DFT results

Au3Rb3Sb2 (R-3m); r2SCAN; formation energy per atom -0.54 eV per atom
rock-salt SrO (Fm-3m); WC; CBM effective mass 0.51 mₑ; vs measured: electron mass 0.77 m_e (polaron, Hall mobility)
PdCoK2F6 (R-3); r2SCAN+U; formation energy per atom -2.41 eV per atom
GaAs:Mg (N_Mg = 10^17.2 cm⁻³, T_growth = 520 °C, anion share = 0.9); VASP (PBEsol with hybrid band edges); log₁₀ of the free-hole density nh in cm⁻³ 17.17; log10(compensating charge concentration [cm^-3]) 14.67; supersaturation expressed as a chemical potential difference -0.178 eV
lenaite (silver iron sulfide); r2SCAN; CBM effective mass 1.44 mₑ
MgAl2O4 (Cmcm); r2SCAN; ρ 3.96 g/cm^3; energy relative to competing phases 96 meV/atom; cohesive energy 6.05 eV per atom; vs measured: MgAl2O4 (Fd-3m): cohesive energy 6.101 eV per atom; MgAl2O4 (spinel, Fd-3m): density 3.578 g/cm³ (71.7 wt% Al2O3)
SrCrB2O6 (P-1); r2SCAN+U; ρ 3.89 g/cm^3; energy relative to competing phases 83 meV/atom
Sr4SbI5 (Cmmm); r2SCAN+rVV10; ρ 4.23 g/cm^3; energy relative to competing phases 27 meV/atom; cohesive energy 3.57 eV per atom
1T'-TaTe2 (C2/m); r2SCAN+rVV10; formation energy per atom -0.43 eV per atom
W6C5(110) surface (C2/m), 4.4 Å film; PBEsol; average nearest-neighbour interatomic distance 2.016 Å; separation of the film's two opposite outermost atomic planes 3.136 Å; minimum interatomic distance 1.969 Å
(SBrF2)(AsF6) (P1); r2SCAN+D4; formation energy per atom -1.88 eV per atom
BiBaRa (I4/mmm); r2SCAN+rVV10; ρ 6.77 g/cm^3; energy relative to competing phases 67 meV/atom; cohesive energy 3.06 eV per atom; Fermi-level density of states 0.46 per eV per atom